First-principles data

- YB (No. 63): r2SCAN volume of the conventional unit cell (8 atoms) 147.8 Å³
- CdHgZn2S3Se (Cm): PBEsol volume of the conventional unit cell 364.4 Å³, number of formula units Z 2
- ordered Sn0.25Ge0.75 (No. 156): MACE-MPA-0 (machine-learned potential) volume of the conventional unit cell 209.8 Å³, number of atoms in the cell 8
- HfTi3CN3 (No. 221): r2SCAN volume of the conventional unit cell 81.92 Å³, number of atoms in the cell 8
- GaAl2BN4 (No. 8): MACE-MPA-0 (machine-learned potential) volume of the conventional unit cell 312.7 Å³, number of atoms in the cell 32, volume per atom 9.772 Å³
- ZrAg2 (I4/mmm): optB88-vdW volume of the conventional unit cell 116.3 Å³, number of formula units Z 2
- Sn2Si3CGe4 (No. 8): PET-OMat-S (machine-learned potential) volume of the conventional unit cell 433.3 Å³, number of atoms in the cell 20, volume per atom 21.66 Å³
- CsCN3 (No. 2): HSEsol volume of the conventional unit cell 379.4 Å³, number of formula units Z 4
- Hf2TaMn3 (No. 123): r2SCAN volume of the conventional unit cell 93.24 Å³, number of atoms in the cell 6, volume per atom 15.54 Å³
- FeB-type TiSi (Pnma): PET-OMat-S (machine-learned potential) volume of the conventional unit cell (8 atoms) 119.6 Å³
- Hf7TiTa4Fe4 (No. 12): PBEsol (remark: doubtful: it relaxed to a cell whose proportions differ from the given one's by over 8%) volume of the conventional unit cell 541.5 Å³, number of formula units Z 2
- RhAsSe (Pmn21): PBEsol volume of the conventional unit cell 107.4 Å³, number of formula units Z 2, volume per atom 17.90 Å³
- YHg3 (No. 194): PBEsol volume of the conventional unit cell 180.1 Å³, number of formula units Z 2, volume per atom 22.51 Å³
- ZrSSe (No. 156): r2SCAN+D3(BJ) volume of the conventional unit cell (3 atoms) 72.30 Å³, volume per atom 24.10 Å³
- CaB6 (No. 221): PET-OMat-S (machine-learned potential) volume of the conventional unit cell (7 atoms) 71.23 Å³
- Rb2HgGeSe4 (I-4): r2SCAN volume of the conventional unit cell 520.7 Å³, number of formula units Z 2
- KZnAl2P3 (Ama2): r2SCAN volume of the conventional unit cell (Z = 4) 620.5 Å³
- Ga4P3Sb (P3m1): r2SCAN volume of the conventional unit cell (8 atoms) 178.0 Å³
- Au7Cu (No. 69): HSE12 volume of the conventional unit cell (Z = 4) 543.3 Å³
- Mo3Mn2C (P21): r2SCAN volume of the conventional unit cell 329.8 Å³, number of formula units Z 4, volume per atom 13.74 Å³
- CsAgICl (No. 36): r2SCAN volume of the conventional unit cell (Z = 4) 577.4 Å³, volume per atom 36.09 Å³
- Ba7Fe(BO3)6 (No. 2): r2SCAN volume of the conventional unit cell 468.8 Å³, number of formula units Z 1
- Nb6Pd7 (No. 166): r2SCAN+rVV10 volume of the conventional unit cell (hexagonal axes, 39 atoms) 632.2 Å³
- Cu3CrF7 (No. 15): PBE+U volume of the conventional unit cell (Z = 4) 616.4 Å³